Formula  Space group  System  Method  Separation between the VBM and the conduction-band edge close to wave vector (0, 0.35, 0) [eV]
Be₀.₃₇₅Zn₀.₆₂₅SiN₂  No. 33  substitutionally disordered alloy  HSE  6.49